{"compound": "Cd₂CaP₂", "space_group": "P3̄m1, trigonal", "system": "temperature: 300, carriers: electrons, doping: 19", "method": "r²SCAN", "mobility of electrons at 300 K by AMSET along the second-best axis [cm²/(V s)]": 430, "share of polar phonons in the pure crystal's scattering of electrons at 300 K [%]": 99, "rate at which polar phonons scatter electrons in the pure crystal at 300 K [per ps]": 26.9, "mobility with 10¹⁹ electrons per cm³ at 300 K by AMSET [cm²/(V s)]": 315, "conductivity with 10¹⁹ electrons per cm³ at 300 K by AMSET [S/cm]": 505, "peak power factor with electrons at 300 K by AMSET along the best axis [μW/(cm K²)]": 15.9}